Pn-3m Cu2O(110) on Pnma SnS(100) / r²SCAN+rVV10 with HSE06 band edges / Ec(Cu2O) - Ec(SnS) 0.65 eV
orthorhombic SnS(100)/cubic GaP(110) heterostructure / r²SCAN+rVV10 with HSE06 band edges / Ec(SnS) - Ec(GaP) -0.727 eV
tetragonal ZnGeP2(101)/tetragonal CuGaSe2(101) heterostructure, fit 2 / r²SCAN+rVV10 with dielectric-dependent hybrid r²SCAN band edges (remark: this method missed its lab check) / Ec(ZnGeP2) - Ec(CuGaSe2) 0.60 eV
cubic ZnTe(110)/tetragonal CuInSe2(110) heterostructure / r²SCAN+rVV10 with dielectric-dependent hybrid r²SCAN band edges (remark: this method missed its lab check) / Ec(ZnTe) - Ec(CuInSe2) 1.45 eV